DFT results

LuNi4Cu in P-6m2 | GGA-PBE | cell volume V (Z = 1) 81.36 Å³
MnCr3Pt12 in Im-3m | GGA-PBEsol | cell volume (Z = 2) 461.8 Å³
FeAs2 in Pnnm | MACE-MPA-0 (machine-learned potential) | cell volume (6 atoms) 89.31 Å³
Hg3S2Se in Immm, no. 71 | vdW-DF3-opt2 | unit cell volume 263.7 Å³ | number of atoms in the cell 12 | volume per atom 21.98 Å³
Sn3PtS8 in P-3m1, no. 164 | r2SCAN+D3(BJ) | cell volume (Z = 1) 262.2 Å³
Cd5AuAg2 in Immm | MACE-MPA-0 (machine-learned potential) (remark: doubtful: it relaxed to a cell whose proportions differ from the given one's by over 8%) | unit cell volume (16 atoms) 318.8 Å³
Cd2BeSSe2 in P3m1, no. 156 | MACE-MPA-0 (machine-learned potential) | cell volume V 145.7 Å³ | number of formula units Z 1 | volume per atom 24.28 Å³
fergusonite LuNbO4 in C2/c | r²SCAN | volume of the unit cell 285.9 Å³ | number of atoms in the cell 24 | volume per atom 11.91 Å³
Sn3Ge3N8 in P-6, no. 174 | SevenNet-l3i5 (machine-learned potential) | volume of the unit cell 208.2 Å³ | number of formula units Z 1 | volume per atom 14.87 Å³
PbSiO4 in Pmn21, no. 31 | MACE-MPA-0+D3(BJ) (machine-learned potential) | conventional cell volume 131.1 Å³ | number of formula units Z 2 | volume per atom 10.93 Å³
In6N2P2SbAs in P1, no. 1 | GGA-PBEsol | unit cell volume 278.2 Å³ | number of atoms in the cell 12 | volume per atom 23.18 Å³
Nb2PdSe6 in C2/m, no. 12 | r²SCAN | volume of the unit cell (Z = 2) 420.3 Å³